GGA-PBEsol run on WMoPb2O8 in I-4, No. 82 finished: hole mass (harmonic mean over directions) = 1.358 m_e, shear modulus (Hill average) = 26.06 GPa, Young's modulus (Hill average) = 70.02 GPa, highest zone-centre vibration of the computed cell = 895.9 cm⁻¹, energy of mixing from PbWO4 and PbMoO4 in the I41/a structure = 0.192 meV/atom, Poisson's ratio (Hill average) = 0.344
PBEsol+D3 run on MgZnO2 in P3m1, +4.5% uniaxial strain along [0001] (remark: doubtful) finished: hole mass (harmonic mean over directions) = 0.756 m_e
GGA-PBE run on ordered Al0.75In0.25Sb in P-43m, No. 215 finished: hole mass (harmonic mean over directions) = 0.126 m_e, energy of mixing from AlSb and InSb in the F-43m structure = 8.753 meV/atom
PW91+SOC run on NbNaN2 in R-3m, No. 166 (remark: doubtful) finished: hole mass (harmonic mean over directions) = 0.321 m_e
GGA-PBE run on rock-salt NaCl in Fm-3m finished: hole mass (harmonic mean over directions) = 1.367 m_e, shear modulus (Hill average) = 14.18 GPa, Young's modulus (Hill average) = 35.45 GPa, elastic constant C11 = 47.18 GPa, elastic constant C12 = 11.82 GPa [observed: shear modulus = 14.4 GPa (halite, 298 K, Voigt-Reuss-Hill average), Young's modulus = 42 GPa (single crystal, whisker, along its axis), C11 = 49.1 GPa (293 K), C12 = 12.88 GPa (NaCl type, single crystal, 300 K, adiabatic)]
GGA-PBEsol run on wurtzite GaP in P6_3mc, No. 186 finished: hole mass (harmonic mean over directions) = 0.256 m_e [observed: GaP (F-43m): hole mass = 0.67 m_e (300 K)]
LDA run on Hf3ZrO8 in P-42m, -3% uniaxial strain along [001] (remark: doubtful) finished: hole mass (harmonic mean over directions) = 1.642 m_e
r²SCAN run on ordered Ba0.5Ca0.5F2 in P4/mmm, No. 123 (remark: doubtful) finished: hole mass (harmonic mean over directions) = 2.456 m_e
r²SCAN+rVV10 run on B4P3N in Cm, No. 8 finished: hole mass (harmonic mean over directions) = 0.344 m_e
vdW-DF-cx run on rock-salt SrS in Fm-3m, No. 225 finished: hole mass (harmonic mean over directions) = 0.500 m_e
GGA-PBEsol run on Al2GaSbAs2 in I-4m2, No. 119 finished: hole mass (harmonic mean over directions) = 0.150 m_e, shear modulus (Hill average) = 35.53 GPa, Young's modulus (Hill average) = 89.87 GPa, elastic constant C11 = 118.2 GPa, elastic constant C12 = 25.24 GPa
LAK run on Sn3N4 in P31c (remark: doubtful) finished: hole mass (harmonic mean over directions) = 1.554 m_e